| Compound | Symmetry | System | Method | Remark | Result |
|---|---|---|---|---|---|
| monoclinic BaSiP$_{2}$O$_{8}$ | C2/m | pressure: 1.5 GPa | PBEsol | - | static dielectric constant 8.5 |
| LaScSn6 | P4/mmm | - | r2SCAN | metallic, and in good metals electrons carry most of the heat | bulk over shear modulus 3.43; longitudinal sound speed 3.45 km/s; transverse sound speed 1.58 km/s; mean sound speed 1.78 km/s; Debye temperature 179 K; minimum lattice thermal conductivity 0.42 W/(m K) |
| cubic Sc$_{2}$RhAl intermetallic | F$\bar{4}$3m | - | r2SCAN | - | formation energy -0.70 eV per atom |
| melt-quenched amorphous Ga$_{0.4}$O$_{0.6}$ | - | electrons trapped by the film itself | HSE06 | this method missed its lab check; a learned potential made the glass | standard deviation over sites of the vertical level above valence band (charge -2 to -1) 0.75 eV |
| monoclinic CuPdNi$_{2}$ intermetallic | P2/m | - | optB88-vdW | - | magnetic moment 0.33 μB per atom |
| β-PbO | Pbcm | +0.8% uniaxial strain along [001] | HSE06+D3 | - | longest distance from Pb to its first shell of neighbours 2.476 Å; mean transverse strain -0.260 % |
| monoclinic strontium aluminum niobium oxide Sr$_{4}$AlNbO$_{8}$ | P2$_{1}$/c | lithium substitutional on strontium, Wyck. 4e, frac. coords [0.21, 0.22, 0.55] | HSE06 | further charges may be stable | transition level above valence band (+1/0) 0.08 eV; transition level below conduction band (+1/0) 4.52 eV; transition level above valence band (0/-1) 0.81 eV; transition level below conduction band (0/-1) 3.80 eV |
| hexagonal Hf$_{4}$Zr$_{3}$ intermetallic | P6$_{3}$/m | - | r2SCAN | - | reflectance (450 nm) 58 %; reflectance (550 nm) 61 %; reflectance (633 nm) 58 %; reflectance (650 nm) 58 % |
| Y8Ge3BiTe4 | R-3m | - | r²SCAN+rVV10 | metallic, and in good metals electrons carry most of the heat | bulk over shear modulus 1.52; longitudinal sound speed 4.51 km/s; transverse sound speed 2.67 km/s; mean sound speed 2.96 km/s; Debye temperature 289 K; minimum lattice thermal conductivity 0.59 W/(m K) |
| Co3Ni | I4/mmm | (100) surface, 5.2 Å film | SevenNet-l3i5 (machine-learned potential) | - | surface energy 2.52 J/m² |
| trigonal Sr$_{2}$Zn$_{2}$O$_{2}$SeS | P3m1 | temperature: 300 K | r2SCAN | - | frequency below which heat is carried (50%) 56 cm-1; frequency below which heat is carried (90%) 145 cm-1 |
| α-MgCl2 | R-3m | - | r²SCAN+rVV10 | - | quadrupole coupling size (Cl) 4.40 MHz; highest NQR line (Cl) 2.20 MHz |